- PbF2 in Fm-3m: RPBE unit cell volume (Z = 4) 220.0 Å³, volume per atom 18.33 Å³